Computed values

According to DFT-r2SCAN, the Ta-Nb-Mn-Sn compound TaNbMn₄Sn₂ [P4/mmm] has a unit-cell volume of 131.3 Å³ and a number of formula units Z of 1.